Calculated properties

According to r2SCAN, monoclinic Y2PdCu2 (#12) has a free-carrier plasma energy without interband screening of 3.65 eV, a minimum unscreened ħω_p over polarizations of 3.18 eV, a lowest plasmon energy of 12.36 eV, a LSPR quality factor −ε′/ε″ (λ = 633 nm) of 0.53, a fraction of incident sunlight absorbed by an opaque specimen of 38 % and a fraction of daylight transmitted by a 10-nm-thick film of 35 %.

At the r2SCAN level, orthorhombic Ti2NbMo3 (#65) shows a free-carrier plasma energy without interband screening of 6.09 eV, a minimum unscreened ħω_p over polarizations of 5.62 eV, a lowest plasmon energy of 11.01 eV, a LSPR quality factor −ε′/ε″ (λ = 633 nm) of 0.14, a fraction of incident sunlight absorbed by an opaque specimen of 31 % and a fraction of daylight transmitted by a 10-nm-thick film of 22 %.

According to r2SCAN, tetragonal ScZr2Co2 (#127) has a free-carrier plasma energy without interband screening of 2.31 eV, a minimum unscreened ħω_p over polarizations of 1.98 eV, a lowest plasmon energy of 16.04 eV, a LSPR quality factor −ε′/ε″ (λ = 633 nm) of 0.05, a fraction of incident sunlight absorbed by an opaque specimen of 41 % and a fraction of daylight transmitted by a 10-nm-thick film of 20 %.

According to r2SCAN, cubic RhPd3 (#221) has a free-carrier plasma energy without interband screening of 6.89 eV, a lowest plasmon energy of 8.01 eV, a LSPR quality factor −ε′/ε″ (λ = 633 nm) of 0.86, a fraction of incident sunlight absorbed by an opaque specimen of 24 %, a fraction of daylight transmitted by a 10-nm-thick film of 19 % and a ⟨ε2^inter⟩ (800–2500 nm) of 47.